Calculated properties

Compound, Space group, System, Theory, Remark, Result, experiment
AlRhU, #189, under uniaxial strain of +1.5% in the [0001] direction, r2SCAN, -, electronic density of states near the Fermi level (within about 0.2 eV) 0.920 states/eV per atom; spin polarization near EF 41.48 %; maximum site-projected spin moment 2.170 Bohr magnetons, "unstrained AlRhU (ZrNiAl type, P-62m): ordered moment 0.94 μB (for U, polarized neutron diffraction)"
CaRh2Ga2B, P4/mmm, -, r2SCAN, -, ρλ product along the least favorable axis 27.6 ×10⁻¹⁶ Ω m², -
Be2MgSeS2, #9, under uniaxial strain of +2.4% in the [001] direction, PBEsol, without LO-TO splitting, highest optical phonon frequency at Γ 556 cm-1, -
NiSr2TeO6, #14, -, r2SCAN+U, -, Sr RMS displacement per axis at 0 K 0.040 Å; Ni RMS displacement per axis at 0 K 0.039 Å; Te RMS displacement per axis at 0 K 0.027 Å; O RMS displacement per axis at 0 K 0.059 Å, -
Zr4VZn3, P4/mmm, -, r2SCAN, -, largest sphere-integrated spin magnetic moment 2.37 Bohr magnetons, -
CoPtNi2, #123, -, SOGGA, -, minimum optical phonon frequency ω_min at the Γ point (imaginary modes negative) 152.6 cm-1, -
TaZn2N3, #36, "Zn_N, at (0, 0.35, 0.86), Wyckoff 4a", DD-RSH-CAM, further charges may be stable, E(3+/2+) - E_VBM 1.81 eV; E_CBM - E(3+/2+) 2.23 eV; E(2+/1+) - E_VBM 2.21 eV; E_CBM - E(2+/1+) 1.83 eV; E(1+/0) - E_VBM 2.94 eV; E_CBM - E(1+/0) 1.11 eV, -
Tl2NaCsCl4, #74, -, r2SCAN+rVV10, -, convex hull distance ΔE_hull 94 meV/atom; cohesive energy per atom 3.12 eV/atom; crystal density 4.54 g/cc; spin-orbit-corrected formation energy per atom -1.590 eV/atom, -
BiRhO3, Pnma, "O vacancy, site 8d at 0.19 0.54 0.67", r2SCAN with HSE06 band edges, -, luminescence band width at room temperature for capture of a hole by the defect with charge -1 0.26 eV, -
aluminum phosphide (110) [F-43m] on a La3TaO7 (001) [Cmcm] substrate, -, -, r2SCAN+rVV10 with HSE06 band edges, -, valence band offset ΔEv (positive if lower in La3TaO7) 2.59 eV; conduction band offset ΔEc (positive if lower in La3TaO7) -0.08 eV, -
Cd4S3Te, #8, "(0 1 0)-oriented surface, film 6.4 angstroms in thickness", r2SCAN+rVV10, -, "calculated direct gap Eg,dir 2.244 eV", -
Rh3S8, R-3, -, r2SCAN, -, real part of the dielectric constant at a wavelength of 633 nm 14; ε″(633 nm) 18, -
NaHgBr3, P-1, -, r2SCAN+rVV10 shifted to the HSE06 gap, -, zero-frequency electronic refractive index 1.96; optical dielectric constant 3.83; RI at 589 nm 2.04; double refraction at long wavelengths 0.226; birefringence Δn at 589 nm 0.270; Abbe number (νd) 15, -
C40 TaSi2, P6422, -, r2SCAN, -, compressive thermal stress along a per unit temperature rise in a fixed cell at room temperature 3.9 MPa/K; thermal pressure slope ∂Pth/∂T along b at room temperature 3.9 MPa/K; c-axis thermal pressure coefficient at room temperature 4.7 MPa/K, -
R-3c Ga2O3(01-12) on P2/c ScNbO4(010), -, -, r2SCAN+rVV10, -, interfacial work of separation 2.03 J/m^2; closest atomic contact across the interface 1.98 Å; interface dipole (ID) 0.71 eV, -
InZnF6, #148, strained +1.8% in shear between [0001] and [1-100], HSE06, -, electronic density of states near the Fermi level (within about 0.2 eV) 0.365 states/eV per atom; ΔE vs. the undeformed cell 0.417 meV/atom; shear stress 0.555 GPa, -
Mo3ZrMgO12, #33, -, r2SCAN, -, magnitude of e²qQ/h at the Zr site 6.32 MHz; highest ν_NQR(Zr) 1.83 MHz, -
MnSiO3, #60, -, r2SCAN+U, -, largest sphere-integrated spin magnetic moment 4.23 Bohr magnetons; ΔE (lowest non-altermagnetic order minus lowest altermagnetic order) -1.4 meV per magnetic atom, -
ZnAu2GeTe4, I-42m, -, r2SCAN+rVV10, -, αs (opaque sample) 65 %; visible light transmittance of a 10 nm film 44 %; hyperbolic bandwidth 0.00 eV; mean imaginary dielectric constant ε₂ due to interband transitions at wavelengths of 800 to 2500 nm 11, -
CaZn3SeTe3, R3m, -, PBEsol, -, minimum optical phonon frequency ω_min at the Γ point (imaginary modes negative) 18.03 cm-1, -
copper niobium selenide (110) [P-43m] on an InGaSb2 (100) [P-4m2] [zincblende (110)] substrate, -, -, r2SCAN+rVV10, -, closest atomic contact across the interface 2.47 Å, -
InScZnF6, #149, -, r2SCAN, -, highest phonon frequency ω_max 536 cm-1; zone-center wavenumber νLO of the highest longitudinal mode 536 cm-1; ⟨ωph⟩ 232 cm-1; TD derived from the average phonon frequency 445 K; vibrational zero-point energy 43.2 meV/atom, -
Cd4HgMg4S9, #156, -, HSE06, -, calculated bandgap energy 1.73 eV, -
IrAg2LaO6, #14, -, r2SCAN, "has imaginary modes; may be too low, without LO-TO splitting", highest phonon frequency ω_max 713 cm-1, -
NiPt3Mo2, #187, -, r2SCAN, without LO-TO splitting, highest optical phonon frequency at Γ 240 cm-1, -
Sr6As3P, #14, -, r2SCAN+rVV10 and r2SCAN, -, frequency ω of the strongest infrared-active mode 213 cm-1; band strength A of the most intense IR absorption 323 km/mol; total intensity of the IR-active modes 2905 km/mol; highest polar LO phonon frequency 282 cm-1, -
Ni3Y, #166, -, r2SCAN, -, pressure coefficient dω/dp of the highest optical phonon 4.6 cm-1/GPa; Grüneisen parameter of the highest-frequency mode 2.19; minimum mode Grüneisen parameter γ_min (ω ≥ 50 cm-1) 0.4; bulk modulus 144 GPa, -
Sc3Au4Zn2Ga2, P-3m1, -, r2SCAN, -, 3d orbital population per Sc atom (occupied states) 1.9; DOS-weighted average of E − EF over occupied Sc 3d states -2.34 eV; 5d orbital population per Au atom (occupied states) 9.6; DOS-weighted average of E − EF over occupied Au 5d states -5.32 eV; 3d orbital population per Zn atom (occupied states) 10; DOS-weighted average of E − EF over occupied Zn 3d states -7.43 eV, -
RuCoCaO6, #149, 99Ru Mössbauer effect, r2SCAN, -, Ru isomer shift relative to Ru metal 0.43 mm/s; Ru quadrupole coupling constant -0.46 mm/s; principal EFG component Vzz at the Ru site -5.89 ×10²¹ V/m²; ruthenium electric field gradient (EFG) asymmetry parameter 0.03, -
CoNpGe2, #63, -, r2SCAN, -, 6d orbital population per Np atom (occupied states) 2.5; DOS-weighted average of E − EF over occupied Np 6d states -3.08 eV; 5f orbital population per Np atom (occupied states) 4.1; DOS-weighted average of E − EF over occupied Np 5f states -0.84 eV; 3d orbital population per Co atom (occupied states) 8.0; DOS-weighted average of E − EF over occupied Co 3d states -1.61 eV, -
Zr2Pb4Sb2O13, #44, -, r2SCAN, -, mean Bader charge on lead atoms 1.39 e; mean Bader charge on zirconium atoms 2.70 e; mean Bader charge on antimony atoms 3.11 e; mean Bader charge on oxygen atoms -1.32 e, -
Zn2Ir2RuMgY3, #38, -, r2SCAN, -, ρλ product along the least favorable axis 31.9 ×10⁻¹⁶ Ω m², -